{"formula": "Fe2Pt5Ni3", "sg": "#123", "case": "(101) slab, d_slab = 10.6 Å", "xc": "HISS", "net spin moment [μB per atom]": 1.21}
{"formula": "CaLa2IrO6", "sg": "#14", "xc": "r2SCAN shifted to the HSE06 gap", "refractive index extrapolated to infinite wavelength": 2.31, "electronic contribution to the dielectric constant": 5.35, "optical constant n at 589 nm": 1.61, "optical anisotropy Δn in the long-wavelength limit": 0.122, "birefringence at 589 nm": 0.427, "absorption threshold for vertical transitions at α = 1 μm⁻¹ [eV]": 1.56}